Compound	Space group	Functional	Result	measured
Na2TlBiBr6	R3	r2SCAN+rVV10	energy above the hull (EAH) 33 meV atom⁻¹; cohesive energy (E$_{coh}$) 2.83 eV per atom; volumetric mass density 4.74 g/cc; E$_{form}$ (SOC) -1.166 eV per atom	-
C$_2$H$_8$AuBrN$_4$S$_2$	C2/c	r2SCAN+rVV10	energy above the hull (EAH) 49 meV atom⁻¹; cohesive energy (E$_{coh}$) 3.88 eV per atom; volumetric mass density 3.21 g/cc; E$_{form}$ (SOC) -0.285 eV per atom	-
Na$_2$LiP	P6$_3$/mmc	r2SCAN	energy above the hull (EAH) 0.0 meV atom⁻¹; cohesive energy (E$_{coh}$) 2.36 eV per atom; volumetric mass density 1.74 g/cc	-
C$_6$H$_{12}$N$_2$O$_8$S$_3$Zn	P2$_1$	r2SCAN+rVV10	energy above the hull (EAH) 173 meV atom⁻¹; cohesive energy (E$_{coh}$) 4.33 eV per atom; volumetric mass density 2.14 g/cc	-
Y$_3$ScO$_6$	R$\bar{3}$	r2SCAN	energy above the hull (EAH) 0.0 meV atom⁻¹; cohesive energy (E$_{coh}$) 7.22 eV per atom; volumetric mass density 4.80 g/cc	-
Na$_3$HgAs	P2$_1$/m	r2SCAN+rVV10	energy above the hull (EAH) 72 meV atom⁻¹; cohesive energy (E$_{coh}$) 1.83 eV per atom; volumetric mass density 4.36 g/cc; E$_{form}$ (SOC) -0.390 eV per atom	-
ZnAuF$_6$	R$\bar{3}$	r2SCAN	energy above the hull (EAH) 48 meV atom⁻¹; cohesive energy (E$_{coh}$) 2.88 eV per atom; volumetric mass density 6.04 g/cc; E$_{form}$ (SOC) -1.634 eV per atom	-
MgMn$_2$(PO$_4$)$_2$	Amm2	r2SCAN+U	energy above the hull (EAH) 80 meV atom⁻¹; volumetric mass density 3.64 g/cc	-
Sr$_2$UNpO$_6$	P2$_1$/c	r2SCAN+U	energy above the hull (EAH) 15 meV atom⁻¹; volumetric mass density 7.73 g/cc	-
K$_3$B$_3$O$_4$(OH)$_4$·2H$_2$O	Cmc2$_1$	r2SCAN	energy above the hull (EAH) 0.0 meV atom⁻¹; cohesive energy (E$_{coh}$) 4.63 eV per atom; volumetric mass density 2.21 g/cc	K3B3O6(H2O)4 (phase not stated): density 2.25 g/cm³ (single crystal, 298 K, directly measured density)
SrAlO(BO3)	Pccn	r2SCAN	energy above the hull (EAH) 70 meV atom⁻¹; cohesive energy (E$_{coh}$) 6.34 eV per atom; volumetric mass density 3.42 g/cc	-
HgCd3Te4	P-43m	r2SCAN+rVV10	energy above the hull (EAH) 4 meV atom⁻¹; cohesive energy (E$_{coh}$) 2.27 eV per atom; volumetric mass density 6.28 g/cc; E$_{form}$ (SOC) -0.422 eV per atom	-
Sb$_2$SiTe$_4$	R$\bar{3}$m	r2SCAN+rVV10	energy above the hull (EAH) 110 meV atom⁻¹; cohesive energy (E$_{coh}$) 2.94 eV per atom; volumetric mass density 6.12 g/cc; E$_{form}$ (SOC) -0.011 eV per atom	-
BaLa$_7$Mg$_5$Nb$_3$O$_{24}$	Cm	r2SCAN	energy above the hull (EAH) 19 meV atom⁻¹; cohesive energy (E$_{coh}$) 6.51 eV per atom; volumetric mass density 6.18 g/cc	-
LiBa$_3$Ir$_2$O$_9$	P6$_3$/mmc	r2SCAN	energy above the hull (EAH) 0.0 meV atom⁻¹; cohesive energy (E$_{coh}$) 5.17 eV per atom; volumetric mass density 7.58 g/cc; E$_{form}$ (SOC) -2.015 eV per atom	-
Y2SCl4	C2/c	r2SCAN	energy above the hull (EAH) 11 meV atom⁻¹; cohesive energy (E$_{coh}$) 4.91 eV per atom; volumetric mass density 3.57 g/cc	-